Calculated properties

We ran r2SCAN+rVV10 on cubic BN(110) on cubic C(110), coincidence cell 2 (remark: this method missed its lab check) and found that its CBO (BN − C) is -0.84 eV.